Task: estimate the DFT (r2SCAN) result for AgCuIn2S4 in I-42m.
Answer: unit cell volume (16 atoms) 364.5 Å³

Task: estimate the DFT (PBE) result for Ga3AlS6 in Cm.
Answer: unit cell volume 392.8 Å³ and number of formula units Z 2

Task: estimate the DFT (LDA) result for MoRu$_5$ in P$\bar{6}$m2.
Answer: unit cell volume (Z = 1) 80.91 Å³ and volume per atom 13.48 Å³

Q: What does DFT (PBEsol) give for TiVGe$_2$Si$_2$ in F222?
A: The unit cell volume (Z = 4) is 336.6 Å³.

Task: estimate the DFT (r2SCAN) result for Ag$_3$(HSeO$_4$)(SeO$_4$) in P1.
Answer: unit cell volume 192.1 Å³ and number of atoms in the cell 14

Q: What does MACE-MPA-0 (machine-learned potential) give for BaCoS2O8 in R-3?
A: The unit cell volume (hexagonal axes, 36 atoms) is 483.7 Å³ and the volume per atom is 13.44 Å³.

Task: estimate the r²SCAN+rVV10 result for LaBr$_3$(ClO$_2$)$_2$ in P$\bar{1}$.
Answer: unit cell volume 209.6 Å³ and number of formula units Z 1

Q: What does rev-vdW-DF2 give for Mg2Cd2Te3I2 in I-4m2?
A: The unit cell volume is 663.5 Å³ and the number of formula units Z is 2.

Q: What does TM give for NiSi$_2$ in Fm$\bar{3}$m?
A: The unit cell volume is 155.0 Å³ and the number of atoms in the cell is 12.

Task: estimate the rigid-ion Morse (force field) result for Ba$_2$CaSn$_3$O$_9$ in P4/mmm.
Answer: unit cell volume (Z = 1) 205.1 Å³

Q: What does DFT (r2SCAN) give for Na$_4$Pu$_3$VS$_8$ in R$\bar{3}$m?
A: The unit cell volume (hexagonal axes, Z = 3) is 1073 Å³.

Task: estimate the DFT (r2SCAN) result for Ag$_2$Al$_6$AsP$_3$Te$_4$ in Fmm2.
Answer: unit cell volume (64 atoms) 1635 Å³

Q: What does MACE-MPA-0 (machine-learned potential) give for YAgOS in R$\bar{3}$m?
A: The unit cell volume (hexagonal axes) is 427.6 Å³, the number of formula units Z is 6 and the volume per atom is 17.82 Å³.

Q: What does Stillinger-Weber (force field) give for Cd$_2$HgSe$_3$ in P3m1?
A: The unit cell volume is 167.0 Å³ and the number of formula units Z is 1.

Q: What does AM05 give for Ti$_3$HfC$_2$N$_2$ in Cmmm?
A: The unit cell volume is 162.8 Å³, the number of formula units Z is 2 and the volume per atom is 10.18 Å³.

Task: estimate the DFT (r2SCAN) result for In$_3$SbO$_6$ in R$\bar{3}$.
Answer: unit cell volume (hexagonal axes) 831.0 Å³ and number of atoms in the cell 60

Q: What does r²SCAN+rVV10 give for BiAl2O5 in #62?
A: The unit cell volume (Z = 8) is 676.5 Å³.

Task: estimate the r²SCAN+rVV10 result for RbScS$_2$ in P6$_3$/mmc.
Answer: unit cell volume (8 atoms) 191.5 Å³

Q: What does DFT (LDA) give for Mo$_2$IrNi in Pmmm?
A: The unit cell volume (Z = 1) is 54.05 Å³.

Task: estimate the DFT (r2SCAN) result for Mg$_2$NiLi in Fm$\bar{3}$m.
Answer: unit cell volume (16 atoms) 251.5 Å³ and volume per atom 15.72 Å³

Q: What does MS1 give for LaSe$_2$ in C2/m?
A: The unit cell volume (Z = 4) is 357.8 Å³.

Task: estimate the DFT (r2SCAN) result for Sc$_5$O$_4$N in I4/m.
Answer: unit cell volume (20 atoms) 221.8 Å³

Q: What does SevenNet-0+D3(BJ) (machine-learned potential) give for Zn$_2$SiO$_4$ in I$\bar{4}$2m?
A: The unit cell volume (Z = 2) is 176.1 Å³.

Task: estimate the DFT (r2SCAN) result for Ir$_4$Cd$_4$AlB in C2/m.
Answer: unit cell volume (20 atoms) 331.3 Å³